Simulation summary

1. KLiS in P4/nmm: r²SCAN+rVV10 unit cell volume 127.0 Å³, number of formula units Z 2, volume per atom 21.16 Å³
2. Au₄Ag₅ in I4/mmm: PET-OMat-S (machine-learned potential) unit cell volume (18 atoms) 320.8 Å³, volume per atom 17.82 Å³
3. ScTi₂ZnN in P4/mmm: r²SCAN unit cell volume (Z = 1) 73.30 Å³
4. Cd3HgTe4 in R3m: Stillinger-Weber (force field) unit cell volume (hexagonal axes) 813.9 Å³, number of formula units Z 3, volume per atom 33.91 Å³
5. Al3Ga2Sb3As2 in R3m: PBEsol unit cell volume (hexagonal axes) 796.2 Å³, number of formula units Z 3, volume per atom 26.54 Å³
6. Na₇AgPd₄Te₇Se in Cm: r²SCAN+rVV10 unit cell volume 1020 Å³, number of atoms in the cell 40, volume per atom 25.51 Å³
7. TlNaAg₂Se₂ in P-3m1: r²SCAN unit cell volume (Z = 1) 145.9 Å³, volume per atom 24.32 Å³
8. Mn₂Se₃ in R-3c: r²SCAN unit cell volume (hexagonal axes, 30 atoms) 615.6 Å³
9. Rb3Au3As2 in R-3m: r²SCAN+rVV10 unit cell volume (hexagonal axes) 700.3 Å³, number of atoms in the cell 24, volume per atom 29.18 Å³
10. Ba₄CaGe in P4/nmm: r²SCAN unit cell volume (Z = 2) 591.8 Å³
11. ordered Ba₀.₅Sr₁.₅Ir₄CuSb₃ in Fmm2: PBEsol unit cell volume 1660 Å³, number of atoms in the cell 80
12. Sn₅Ge₁₁ in P3m1: r²SCAN unit cell volume 424.9 Å³, number of formula units Z 1